Computed values

HSE gives cubic Mg3CdS4 (space group P-43m, #215) a volume of the conventional unit cell of 186.8 Å³ and a number of atoms in the cell of 8.

r²SCAN gives orthorhombic Nb6ZnSn (space group Cmmm, #65) a unit-cell volume of 285.6 Å³, a number of formula units Z of 2 and a volume per atom of 17.85 Å³.

r²SCAN gives trigonal InIrO (space group P-3, #147) a cell volume V of 518.8 Å³ and a number of atoms in the cell of 36.

r2SCANh predicts that γ′-Fe4N has a unit-cell volume (Z = 1) of 54.95 Å³.